Calculated properties

r2SCAN+rVV10 predicts that Sr<sub>2</sub>SeBr<sub>2</sub> (space group R-3m) has an EFG V<sub>zz</sub> (Sr) of 1.35 ×10²¹ V/m², an EFG asymmetry (Sr) of 0.00, a magnitude of e²qQ/h at the Sr site of 9.99 MHz, a frequency of the uppermost Sr NQR line of 1.66 MHz, an EFG V<sub>zz</sub> (Se) of -1.33 ×10²¹ V/m² and an EFG asymmetry (Se) of 0.00. r2SCAN+rVV10 gives Ag<sub>3</sub>SnTe<sub>3</sub> (silver tin telluride) (space group R-3) an EFG V<sub>zz</sub> (Ag) of -4.39 ×10²¹ V/m², an EFG asymmetry (Ag) of 0.88, an EFG V<sub>zz</sub> (Sn) of 2.03 ×10²¹ V/m², an EFG asymmetry (Sn) of 0.00, an EFG V<sub>zz</sub> (Te) of -16.4 ×10²¹ V/m² and an EFG asymmetry (Te) of 0.86. r2SCAN meta-GGA gives intermetallic Ca<sub>2</sub>NiAl<sub>3</sub> (space group R-3m) an EFG V<sub>zz</sub> (Ca) of 0.33 ×10²¹ V/m², an EFG asymmetry (Ca) of 0.00, a magnitude of e²qQ/h at the Ca site of 0.328 MHz, a frequency of the uppermost Ca NQR line of 0.070 MHz, an EFG V<sub>zz</sub> (Ni) of 1.54 ×10²¹ V/m² and an EFG asymmetry (Ni) of 0.00. r2SCAN+rVV10 gives Rb3DyBi2S6 (space group C2/m) an EFG V<sub>zz</sub> (Bi) of -1.07 ×10²¹ V/m², an EFG asymmetry (Bi) of 0.06, a magnitude of e²qQ/h at the Bi site of 10.9 MHz and a frequency of the uppermost Bi NQR line of 1.81 MHz. r2SCAN+rVV10 gives TlCuTe (space group P-6m2) an EFG V<sub>zz</sub> (Te) of -4.87 ×10²¹ V/m² and an EFG asymmetry (Te) of 0.00. r2SCAN meta-GGA predicts that Sm<sub>3</sub>CoAlS<sub>7</sub> (samarium cobalt aluminum sulfide) (space group P6<sub>3</sub>) has an EFG V<sub>zz</sub> (Co) of -9.82 ×10²¹ V/m², an EFG asymmetry (Co) of 0.33, a magnitude of e²qQ/h at the Co site of 99.8 MHz, a frequency of the uppermost Co NQR line of 21.1 MHz, an EFG V<sub>zz</sub> (Al) of -0.189 ×10²¹ V/m² and an EFG asymmetry (Al) of 0.12. r2SCAN meta-GGA gives Sc<sub>6</sub>SbS<sub>4</sub> (space group Cmcm) an EFG V<sub>zz</sub> (Sb) of -11.8 ×10²¹ V/m², an EFG asymmetry (Sb) of 0.84, a magnitude of e²qQ/h at the Sb site of 155 MHz and a frequency of the uppermost Sb NQR line of 42.1 MHz. r2SCAN meta-GGA gives Fe<sub>3</sub>GaB (iron gallium boride) (space group C2/m) an EFG V<sub>zz</sub> (Ga) of 5.33 ×10²¹ V/m², an EFG asymmetry (Ga) of 0.63, a magnitude of e²qQ/h at the Ga site of 22.0 MHz, a frequency of the uppermost Ga NQR line of 11.7 MHz, an EFG V<sub>zz</sub> (B) of -0.13 ×10²¹ V/m² and an EFG asymmetry (B) of 0.74.